Compound	Space group	Case	Functional	Remark	Result
Bi2CuSbO6	#14	interstitial H, in the growth that favours it most	r²SCAN with HSE06 band edges	-	ΔE_f(q = +1) with the Fermi energy at the VBM -0.67 eV; ΔE_f(q = -1) with the Fermi energy at the VBM 3.55 eV
CoPdSb2	#164	-	r²SCAN	-	NN Co–Sb separation 2.58 Å; NN Co–Pd separation 2.70 Å
CuSO3F	#12	-	r²SCAN	-	G-modulus 6 GPa; elastic modulus 16 GPa
Pd2NiAu3Sn6	#12	(110) slab, 12.1 Å film	SOGGA	doubtful: it includes the strain energy of another functional's geometry	surface energy σ 1.08 J m⁻²
CaSc2S4	Fd-3m	-	r²SCAN	-	per-atom electron population of the occupied Sc(3d) states 1.5; per-atom electron population of the occupied S(3p) states 5.0; occupied S 3p band centre relative to the VBM -1.57 eV
Ni8Pt2Si	#12	-	r²SCAN	-	elastic modulus c11 346 GPa; elastic modulus c12 195 GPa; elastic modulus c13 131 GPa; elastic modulus c22 302 GPa; elastic modulus c23 201 GPa; elastic modulus c33 359 GPa
Cu2CrSe4	#121	at 300 K	r²SCAN+rVV10	-	median phonon mean free path for heat conduction 45 nm; median group velocity v_g of the heat carriers 1.9 km s⁻¹; median lifetime of the phonons responsible for heat conduction 22 ps
Sb-Se glass (42 at.% Se, balance Sb)	-	-	r²SCAN+rVV10	a learned potential made the glass	mass density ρ_m 5.621 g/cm³; Young's modulus E 25.342 GPa; mean coordination number 2.753; mean bond length 2.747 Å; formation energy per atom -0.079 eV atom⁻¹
LaIrAl2	#63	-	r²SCAN	-	color coordinate L* 76; redness (a*) 2; CIE 1976 b* coordinate 4; CIELAB chroma 5
Ce2Hf2O5Se2	#139	-	r²SCAN shifted to the HSE06 gap	-	refractive index perpendicular to the c axis at 589 nm 2.32; refractive index at 589 nm for light polarized along c 2.20
F-43m BP(110) on P4mm BaTiO3(110)	-	-	r²SCAN+rVV10	-	work of separation (WoS) 1.54 J m⁻²; minimum distance across the interface d_min 1.44 Å; interface dipole potential step ΔV 2.02 eV
V3B2	#127	Sc dopant on a vanadium site (12-fold site), 1 in 18	GGA-PBEsol	-	N(E) within ~0.4 eV of E_F 0.472 states/eV per atom
Ca2CrF6	#14	-	r²SCAN+U	-	electron effective mass m_n* (density of states) 17 m_e; effective conduction band density of states (300 K) 1.7e+21 cm^-3; E(next same-spin CB) − E(lowest CB) 0.00 eV; exchange splitting between the conduction band minima of the two spin channels 0.34 eV; m*_DOS,h 22 m_e; N_v at 300 K 2.6e+21 cm^-3
PtPd8	#139	(001) slab, 3.9 Å film	GGA-PBEsol	-	calculated band gap E_g 0.00 eV
La4Pd3Ge	Pmm2	-	r²SCAN	-	plasma energy 3.02 eV; root-mean-square Fermi velocity 3.68 ×10⁵ m/s; ρ_0λ product 21.1 ×10⁻¹⁶ Ω m²; minimum plasma frequency 1.55 eV; highest plasma frequency ω_p in any direction 3.97 eV; resistivity scaling figure of merit ρλ for the best axis 13.3 ×10⁻¹⁶ Ω m²
Y6Ru5Rh	#71	-	r²SCAN	-	per-atom electron population of the occupied Y(4d) states 2.0; band center ε_4d − E_F of occupied Y states -1.88 eV; per-atom electron population of the occupied Ru(4d) states 7.5; band center ε_4d − E_F of occupied Ru states -1.44 eV; per-atom electron population of the occupied Rh(4d) states 8.4; band center ε_4d − E_F of occupied Rh states -2.18 eV
SrCaSn2Te4	#10	holes	r²SCAN+SOC	-	largest ratio of power factor to scattering time at 300 K 5.1 ×10¹⁰ W/(m K² s); largest ratio of power factor to scattering time at 600 K 14 ×10¹⁰ W/(m K² s); largest ratio of power factor to scattering time at 900 K 23 ×10¹⁰ W/(m K² s)
orthorhombic CuTa2O6	Pmmm	-	r²SCAN	-	elastic modulus c44 58.8 GPa; elastic modulus c55 67.8 GPa; elastic modulus c66 84.6 GPa
Pd6ZnSi	#139	(100) slab, 10.1 Å film	HSE03	-	work function φ 4.88 eV
Zr5TaN6	#12	-	r²SCAN	-	density of states at the Fermi level with spin-orbit coupling 0.35 per eV per atom; E_coh with spin-orbit coupling 7.13 eV atom⁻¹
Li3PrPm2Se6	C2/m	-	r²SCAN shifted to the HSE06 gap	4f levels left out	calculated absorption threshold measured from the band-gap energy 0.98 eV; photon energy hν at the 10 per micron onset of direct absorption 3.20 eV; direct optical absorption coefficient α at λ = 589 nm 0.00 per μm; η_max of an ideal 0.5 μm thick solar cell (direct transitions only) 2.2 %
Au2RuF8	#2	-	r²SCAN+rVV10	-	elastic modulus c45 0.5 GPa; elastic modulus c46 -2.8 GPa; elastic modulus c56 3.4 GPa
Sr(H2SO4)(HSO4)2	#2	-	r²SCAN+rVV10	-	E_hull 0.0 meV/atom; cohesive energy 4.35 eV atom⁻¹; mass per unit volume 2.71 g/cm³
C17H16O5	#2	-	r²SCAN+rVV10	-	volume 9.0 Å3/atom